compound, space group, system, functional, result
Mn5Ir, "Cmmm, orthorhombic", -, r²SCAN, "real relative permittivity (n² − k²) at 633 nm 8.3; optical dielectric constant (imaginary part, 633 nm) 27"
Ti2AuAg, Pmma, -, MACE-MPA-0 (machine-learned potential), E_form -0.2 eV per atom
Sr2YMn3O8, "P4/mmm, tetragonal", -, r2SCAN+U, average QTAIM charge of Sr 1.62 e; average QTAIM charge of Y 2.24 e; average QTAIM charge of Mn 1.74 e; average QTAIM charge of O -1.34 e
Li3ScBr4Cl2, "C2, monoclinic", -, r²SCAN, mean Bader atomic volume of lithium 3.9 Å^3; mean Bader atomic volume of scandium 10.0 Å^3; mean Bader atomic volume of bromine 37.7 Å^3; mean Bader atomic volume of chlorine 32.3 Å^3
NiGeSbO6, P-31c, -, r2SCAN+U, B0 162 GPa
Zr3S3SeTe2, "Cm, monoclinic", under biaxial strain of +1.5% in the (001) plane, rVV10, lowest ω_opt(Γ) (< 0 if imaginary) 32.04 cm⁻¹
Ce2SnBr8, "C2/m, monoclinic", -, r2SCAN+rVV10, energy above the ground-state hull 38 meV per atom; cohesive energy Ec 3.96 eV per atom; theoretical density 4.89 g/cm³; formation energy with SOC -1.770 eV per atom
LaIrGe, "P213, cubic", -, r²SCAN, distance between the nearest iridium and germanium atoms 2.40 Å; distance between the nearest lanthanum and iridium atoms 3.11 Å
Sr2Rh2Zn3, "C2/m, monoclinic", -, r²SCAN, N(EF) 0.44 per eV per atom
8H-SiC, P63mc, -, G0W0 from r2SCAN, calculated spin-orbit-corrected G0W0 minimum direct gap 4.79 eV; calculated energy difference between the lowest direct and fundamental quasiparticle gaps (G₀W₀ including spin–orbit coupling) 1.28 eV
PdNi, "P3m1, trigonal", -, PBEsol, density of states N(E) averaged over approximately EF ± 0.2 eV 1.653 states/eV per atom; Fermi velocity averaged over the Fermi surface 2.250 10⁵ m/s; spin polarisation near the Fermi level -68.97 %; GH 75.40 GPa; VRH Young's modulus 201.9 GPa; stiffness matrix element C11 325.3 GPa
Ni3PdZn4, R-3m, -, r²SCAN, Ni 3d electron count per atom (filled states) 9.1; occupied Ni 3d band center relative to the Fermi level -1.82 eV; Pd 4d electron count per atom (filled states) 9.6; occupied Pd 4d band center relative to the Fermi level -3.73 eV; Zn 3d electron count per atom (filled states) 10; occupied Zn 3d band center relative to the Fermi level -7.49 eV